DFT results

## Ru₂CuAl in No. 123
vdW-DF-C09 results
density of states within about 0.2 eV of the Fermi level: 0.842 states/eV per atom
mean Fermi velocity: 3.843 10⁵ m/s
shear modulus (Hill average): 113.3 GPa
Young's modulus (Hill average): 292.6 GPa
elastic constant C11: 437.8 GPa
elastic constant C12: 73.00 GPa

## PbCdSSe in No. 156
GGA-PBEsol results
static dielectric constant: 20.9

## Ba2PbTe3 in P-3m1
r²SCAN results
bulk modulus: 34 GPa

## Zr3RhAu2Zn3 in P-62m
r²SCAN results
wavelength (dip in reflectance): 730 nm
reflectance (dip in reflectance): 46 %

## FrTl₃Cl₈ in No. 164
r2SCAN + SOC results
valence spin splitting: 0.00 meV
valence spin splitting coefficient α: 0.00 eV Å
conduction spin splitting: 0.00 meV
conduction spin splitting coefficient α: 0.00 eV Å

## Ca₃ZnAl₃Sn₂ in No. 157
GGA-PBEsol results
density of states within about 0.4 eV of the Fermi level: 0.355 states/eV per atom

## BaBSe₃ in No. 12
r2SCAN+rVV10 results
colour CIELAB (L*): 65
colour CIELAB (a*): -4
colour CIELAB (b*): 35
colour CIELAB (C*): 35

## Sr₂PtAg in No. 123
r²SCAN results
unscreened plasma energy of free electrons: 4.96 eV
least unscreened plasma energy over polarisations: 4.91 eV
lowest plasmon: 9.82 eV
plasmonic quality −ε1/ε2 at 633 nm: 0.01
sunlight absorbed by an opaque piece: 45 %
daylight through a 10 nm film: 29 %